With MACE-MPA-0 (machine-learned potential), we obtain for HfTiAg (I4mm) an average volume per atom of 19.0 Å^3/atom.